Calculated properties

| Compound | Space group | Method | Result |
|---|---|---|---|
| ordered Hf0.5Zr0.5Zn | P4mm, No. 99 | optB88-vdW | volume 18.5 Å³ per atom |
| SrAl2Cl8 (strontium aluminum chloride) | P2/c, No. 13 | r²SCAN+rVV10 | compression modulus 15 GPa |